First-principles data

Crystal & Space group & Functional & Electronic DOS in a window of about ±0.2 eV centered on the Fermi energy [states/eV per atom] & Average Fermi velocity [10⁵ m/s] & G$_{VRH}$ [GPa] & Modulus of elasticity (Hill average) [GPa] & Poisson's ratio (Voigt–Reuss–Hill average) & Longitudinal sound velocity v$_{l}$ (polycrystalline) [km s⁻¹] \\
\hline
orthorhombic TaPt & Pmma & DFT (PBEsol) & 0.775 & 4.100 & 119.6 & 312.7 & 0.307 & 4.682 \\